DFT results

Q: What does rVV10 give for C₁₀H₈Br₂F₂Sb₂Ni (P-1, no. 2) (with the lattice vectors of C₁₀H₈Br₂F₂Sb₂Pt)?
A: The mean distance to the nearest neighbour is 1.352 Å and the mean distance from the Ni site to its 2 nearest neighbours is 1.845 Å.

Task: estimate the r²SCAN+D3(BJ) result for Al2S3 (C2/m) (-3% biaxial strain in the (001) plane, other dimensions held).
Answer: mean distance to the nearest neighbour 2.193 Å, shortest distance from S to its first shell of neighbours 2.154 Å and longest distance from S to its first shell of neighbours 2.290 Å

Q: What does r²SCAN give for the (010) surface of Y7Pd2S2 (Imm2) (14.9 Å film)?
A: The mean distance to the nearest neighbour is 2.814 Å, the distance between the film's outermost nuclei is 13.59 Å and the shortest distance between two atoms is 2.729 Å.

Q: What does r²SCAN+rVV10 give for Pt₂S₃Se₅Sn₂ (Pm, no. 6) (with the lattice vectors of Ti₂Pt₂S₃Se₅)?
A: The mean distance to the nearest neighbour is 2.509 Å and the mean distance from the Sn site to its 6 nearest neighbours is 2.621 Å.

Task: estimate the GGA-PBEsol result for In₂LaNiPt (P4/nmm, no. 129) (with the lattice vectors of LaPtPdIn₂).
Answer: mean distance to the nearest neighbour 2.788 Å and mean distance from the Ni site to its 4 nearest neighbours 2.563 Å

Q: What does HSE give for O₄SbSc(001) surface (P2₁/c, no. 14) (13.2 Å thick)?
A: The mean distance to the nearest neighbour is 1.958 Å, the distance between the film's outermost nuclei is 12.08 Å and the shortest distance between two atoms is 1.880 Å.

Task: estimate the GGA-PBEsol result for a (010) slab of GdSi (gadolinium monosilicide) (Pnma, no. 62) (5.8 Å thick).
Answer: mean distance to the nearest neighbour 2.691 Å, distance between the film's outermost nuclei 3.939 Å and shortest distance between two atoms 2.391 Å

Task: estimate the GGA-PBEsol result for Hg₃SeTe₂ (I-4m2, no. 119) (+3.6% shear, axes [100] and [001]).
Answer: mean distance to the nearest neighbour 2.746 Å, shortest distance from Te to its first shell of neighbours 2.799 Å and longest distance from Te to its first shell of neighbours 2.822 Å

Q: What does r²SCAN give for GeSiSn₂ (C2, no. 5) (+2.4% axial strain along [100] at fixed cross-section)?
A: The mean distance to the nearest neighbour is 2.527 Å, the shortest distance from Si to its first shell of neighbours is 2.401 Å and the longest distance from Si to its first shell of neighbours is 2.648 Å.

Task: estimate the r²SCAN result for CaCu₃(11-20) surface (R-3m, no. 166) (4.1 Å thick).
Answer: mean distance to the nearest neighbour 2.489 Å, distance between the film's outermost nuclei 2.034 Å and shortest distance between two atoms 2.363 Å

Task: estimate the r²SCAN result for O₄Sr₂Ta(100) surface (I4/mmm, no. 139) (4.0 Å thick).
Answer: mean distance to the nearest neighbour 2.050 Å, distance between the film's outermost nuclei 3.785 Å and shortest distance between two atoms 1.798 Å

Q: What does r²SCAN give for GaNi₄Ta(100) surface (C2/m, no. 12) (6.4 Å thick)?
A: The mean distance to the nearest neighbour is 2.470 Å, the distance between the film's outermost nuclei is 4.477 Å and the shortest distance between two atoms is 2.421 Å.

Task: estimate the r²SCAN result for Rh₂Y₂Zn(010) surface (Immm, no. 71) (8.7 Å thick).
Answer: mean distance to the nearest neighbour 2.633 Å, distance between the film's outermost nuclei 8.120 Å and shortest distance between two atoms 2.442 Å

Q: What does GGA-PBEsol give for the (110) surface of VCo2Ga (Fm-3m) (8.0 Å film)?
A: The mean distance to the nearest neighbour is 2.350 Å, the distance between the film's outermost nuclei is 6.420 Å and the shortest distance between two atoms is 2.277 Å.

Task: estimate the GGA-PBEsol result for a slab model of the (110) surface of PtScSn (t ≈ 9 Å, outermost Pt atoms replaced with Pd).
Answer: mean distance to the nearest neighbour 2.645 Å, height between the outermost atoms 6.697 Å and distance from a replaced site to the nearest atom of the rest of the film 2.641 Å

Task: estimate the r²SCAN result for cubic BaFeO3 (Pm-3m) (+2.4% uniaxial strain along [111], other dimensions held).
Answer: mean distance to the nearest neighbour 2.146 Å, shortest distance from Fe to its first shell of neighbours 1.986 Å and longest distance from Fe to its first shell of neighbours 1.986 Å